Formula  Symmetry  Method  Result
Pt5NiPdSi2  No. 119  PET-OMat-S (machine-learned potential)  unit cell volume (18 atoms) 291.0 Å³; volume per atom 16.17 Å³
Ti2HfCN2  P3m1  GGA-PBE  unit cell volume 63.42 Å³; number of atoms in the cell 6; volume per atom 10.57 Å³
HfSiC2  No. 160  GGA-PBEsol  unit cell volume (hexagonal axes, Z = 3) 155.4 Å³; volume per atom 12.95 Å³
ordered ZnSe0.5Te0.5  No. 122  GGA-PBEsol  unit cell volume (16 atoms) 400.8 Å³